Simulation summary

AgGaCl4 (silver tetrachlorogallate) in I-4 | BEEF-vdW (remark: doubtful: it relaxed to a cell whose proportions differ from the given one's by over 8%) | unit cell volume (Z = 2) 373.0 Å³
Ag3TaF8 in I422 | DFT-r2SCAN | unit cell volume (Z = 2) 344.2 Å³
Zr3PtAl3Si2 in P-62m | DFT-PBEsol | unit cell volume (9 atoms) 150.8 Å³
ZrTiN2 in C2 | DFT-PBEsol | unit cell volume 254.8 Å³ | number of formula units Z 6
TiCo3Al2 in P4/mmm | DFT-PBEsol | unit cell volume (Z = 1) 70.56 Å³
one-dimensional long-period superstructure PdCu3 in P4/mmm | DFT-r2SCAN | unit cell volume 346.9 Å³ | number of atoms in the cell 28 | volume per atom 12.39 Å³
TiCu2 in P6/mmm | DFT (LDA) | unit cell volume 37.08 Å³ | number of atoms in the cell 3 | volume per atom 12.36 Å³
GdLaON in P2/m | DFT-r2SCAN | unit cell volume 130.1 Å³ | number of atoms in the cell 8 | volume per atom 16.26 Å³